Task: estimate the MS1 result for Be2Ag4SiGeS8 (Amm2).
Answer: volume of the unit cell 624.3 Å³, number of formula units Z 2 and volume per atom 19.51 Å³

Q: What does MACE-MPA-0 (machine-learned potential) give for ScO2 (scandium dioxide) (C2/m)?
A: The cell volume (Z = 4) is 131.4 Å³.

Q: What does r²SCAN give for B2SeS2 (I41md)?
A: The unit cell volume is 318.0 Å³ and the number of formula units Z is 4.

Task: estimate the PBEsol result for KAlSeTe (I212121).
Answer: cell volume V (Z = 4) 509.5 Å³

Task: estimate the PBEsol result for Au4In3Sb3 (P3m1).
Answer: volume of the conventional unit cell 236.5 Å³, number of formula units Z 1 and volume per atom 23.65 Å³

Q: What does optB88-vdW give for Pt3TiTeSe7 (Cm)?
A: The cell volume is 560.5 Å³ and the number of atoms in the cell is 24.

Task: estimate the PET-OMat-S (machine-learned potential) result for Cu2ZnGeTe4 (I-4).
Answer: unit-cell volume (Z = 2) 448.1 Å³

Task: estimate the r²SCAN+rVV10 result for Cs3Rb3CdBr8 (R-3m).
Answer: cell volume V (hexagonal axes, 45 atoms) 1985 Å³